First-principles data

Compound  Symmetry  System  Method  Theoretical band gap [eV]  observed
K2Ce2CoO6  C2/m, monoclinic  -  HSE06  3.50  -
gamma-tellurium(IV) oxide  -  +4.5% shear deformation between [010] and [001]  HISS  4.84  unstrained TeO2 (amorphous): optical gap = 3.79 eV (bulk glass)
Au5Ag  Cmmm, orthorhombic  under uniaxial strain of -0.5% in the [010] direction  HSE06  0.00  -
FeBPO4(OH)2  P3221, trigonal  -  HSE06  4.01  -